Computed values

Compound & Space group & System & Functional & Remark & Result \\
\hline
Ti3MoZn2 & P4/mmm & - & r2SCAN meta-GGA & - & E$_{hull}$ 12 meV per atom; atomisation energy per atom 3.99 eV atom⁻¹; electronic density of states at the Fermi level N(E$_{F}$) 0.81 per eV per atom; band value of the electronic specific heat coefficient 11.46 mJ/(mol K²); ρ 6.56 g cm⁻³ \\
SrAlGeF & P4/nmm & - & r2SCAN meta-GGA & - & entropy of lattice vibrations at 50 K 10.4 J/(mol K); entropy of lattice vibrations at 100 K 37.2 J/(mol K); entropy of lattice vibrations at 200 K 86.0 J/(mol K); entropy of lattice vibrations at 298 K 121.2 J/(mol K); entropy of lattice vibrations at 600 K 187.6 J/(mol K); entropy of lattice vibrations at 1000 K 238.0 J/(mol K) \\
(110)-oriented LiBa$_{2}$RuO$_{6}$ surface & Fm$\bar{3}$m & 11.3 Å thin film & PBEsol+DMFT & - & Sommerfeld parameter γ 26.93 mJ/(mol K²) \\
TiBr$_{2}$I & Ama2 & - & PBEsol+DMFT & - & Sommerfeld parameter γ 23.736 mJ/(mol K²) \\
Cs$_{2}$VO(P$_{2}$O$_{7}$) & Pnma & - & r2SCAN+U & - & entropy of lattice vibrations at 50 K 58 J/(mol K); entropy of lattice vibrations at 100 K 127 J/(mol K); entropy of lattice vibrations at 200 K 233 J/(mol K); entropy of lattice vibrations at 298 K 316 J/(mol K); entropy of lattice vibrations at 600 K 495 J/(mol K); entropy of lattice vibrations at 1000 K 646 J/(mol K) \\
MgTiCu$_{2}$ & Fm$\bar{3}$m & - & DFT (PBEsol) & - & lowest zone-center optical phonon frequency (negative if imaginary) 119.8 cm-1; average linear CTE at 300 K 13.54 10⁻⁶/K; thermodynamic Grüneisen parameter γ$_{th}$ at 300 K 1.677; isobaric heat capacity at 300 K 95.88 J/(mol K); entropy at 298.15 K 126.76 J/(mol K) \\
HfCo$_{8}$Zn$_{3}$ & P3m1 & - & r2SCAN meta-GGA & - & E$_{hull}$ 83 meV per atom; atomisation energy per atom 4.08 eV atom⁻¹; electronic density of states at the Fermi level N(E$_{F}$) 0.83 per eV per atom; band value of the electronic specific heat coefficient 23.5 mJ/(mol K²); ρ 9.38 g cm⁻³; formation enthalpy with spin-orbit coupling -0.032 eV atom⁻¹ \\
In0.45Zn0.36Sn0.19O1.42 glass & - & - & r2SCAN+rVV10 & a learned potential made the glass & phonon entropy at 300 K 2.67 k_B per atom; ZPVE 60.9 meV per atom \\